Simulation summary

orthorhombic ZrMnF8 (space group Cmmm) | r2SCAN | unit-cell volume: 244.6 Å³ | number of atoms in the cell: 20
trigonal Cu15Mg6Li15Sb4 (space group P-3m1) | PBEsol | unit-cell volume: 625.2 Å³ | number of atoms in the cell: 40